Simulation summary

amorphous Zn₀.₄₆Sn₀.₂₃Ge₀.₁₇W₀.₁₄O₁.₆₈ / r²SCAN+rVV10 (remark: a learned potential made the glass; this method failed its lab check; its conductivities tend to be low) / Allen–Feldman thermal conductivity κAF at T = 600 K: 0.742 W/(m·K)
amorphous Zn53Sn39Ga8 oxide / r²SCAN+rVV10 (remark: a learned potential made the glass; this method failed its lab check; its conductivities tend to be low) / Allen–Feldman thermal conductivity κAF at T = 100 K: 0.462 W/(m·K) / Allen–Feldman thermal conductivity κAF at T = 150 K: 0.610 W/(m·K) / Allen–Feldman thermal conductivity κAF at T = 200 K: 0.711 W/(m·K) / Allen–Feldman thermal conductivity κAF at T = 250 K: 0.781 W/(m·K) / Allen–Feldman thermal conductivity κAF at T = 400 K: 0.889 W/(m·K) / Allen–Feldman thermal conductivity κAF at T = 500 K: 0.921 W/(m·K)